{"formula": "Nb2PdSe2S4", "sg": "C2/m", "xc": "r²SCAN + spin-orbit coupling", "remark": "The undoped crystal's own electrons and holes change the coefficient by 10 μV/K or more up to 10²¹ per cm³ at 300 K, up to 10²¹ at 600 K and up to 10²¹ at 900 K, and the second set's often at heavier doping and lower temperature too. Those values, of which some even have their sign reversed, hang on the overlap, and on giving electrons and holes the same relaxation time. r2SCAN can close a real gap", "undoped thermopower at 300 K with ∇T along the direction of best electrical conduction [uV/K]": -6, "undoped thermopower at 600 K with ∇T along the direction of best electrical conduction [uV/K]": -11, "undoped thermopower at 900 K with ∇T along the direction of best electrical conduction [uV/K]": -14, "S (undoped, second-best conducting axis, 600 K) [uV/K]": -25, "S (undoped, second-best conducting axis, 900 K) [uV/K]": -35}
{"formula": "CuHg2GaS4", "sg": "I-4", "xc": "HSE06 + spin-orbit coupling", "Sa (undoped, 600 K) [uV/K]": -594, "Sa (undoped, 900 K) [uV/K]": -379, "Sc (undoped, 600 K) [uV/K]": -562, "Sc (undoped, 900 K) [uV/K]": -357}
{"formula": "AgInSnS₄", "sg": "Imma, #74", "xc": "r²SCAN + spin-orbit coupling", "remark": "The undoped crystal's own electrons and holes change the coefficient by 10 μV/K or more up to 10¹⁹ per cm³ at 900 K, and the second set's often at heavier doping and lower temperature too. Those values hang on the gap, and on giving electrons and holes the same relaxation time. r2SCAN usually makes a gap too narrow. HSE06 gives these bands a gap of 1.45 eV", "Sa (undoped, 600 K) [uV/K]": -384, "Sa (undoped, 900 K) [uV/K]": -281, "thermoelectric power of the undoped crystal parallel to the b axis at 600 K [uV/K]": -611, "thermoelectric power of the undoped crystal parallel to the b axis at 900 K [uV/K]": -406, "Sc (undoped, 600 K) [uV/K]": -554, "Sc (undoped, 900 K) [uV/K]": -381}
{"formula": "RbAuBr₄", "sg": "P2₁/c, #14", "xc": "r²SCAN + spin-orbit coupling", "remark": "The undoped crystal's own electrons and holes change the coefficient by 10 μV/K or more up to 10¹⁸ per cm³ at 900 K, and the second set's often at heavier doping and lower temperature too. Those values hang on the gap, and on giving electrons and holes the same relaxation time. r2SCAN usually makes a gap too narrow; The holes are so heavy that they may hop rather than move in bands, which the calculation assumes", "thermopower S (undoped, T = 900 K) [uV/K]": -136}